* NaPtH3 [#221]: a learned potential, which relaxed it where DFT didn't volume from machine-learning force field relaxation without DFT refinement 9.13 Å³/atom, MLFF formation energy at the MLFF-optimized geometry -0.241 eV per atom, energy above the convex hull after relaxation with a machine-learned potential alone 84 meV atom⁻¹
* NbO2Br [#156]: the learned potential PET-MAD, at its own relaxed structure and not DFT's volume from machine-learning force field relaxation without DFT refinement 21.15 Å³/atom, MLFF formation energy at the MLFF-optimized geometry -2.264 eV per atom, energy above the convex hull after relaxation with a machine-learned potential alone 83 meV atom⁻¹
* Gd3Ag2Au4In3 [I4/mmm]: the learned potential PET-OMATPES, at its own relaxed structure and not DFT's volume from machine-learning force field relaxation without DFT refinement 21.51 Å³/atom, MLFF formation energy at the MLFF-optimized geometry -0.626 eV per atom, energy above the convex hull after relaxation with a machine-learned potential alone 37 meV atom⁻¹
* SrSiAs2 [#156]: a learned potential, which relaxed it where DFT didn't volume from machine-learning force field relaxation without DFT refinement 25.91 Å³/atom, MLFF formation energy at the MLFF-optimized geometry -0.310 eV per atom, energy above the convex hull after relaxation with a machine-learned potential alone 435 meV atom⁻¹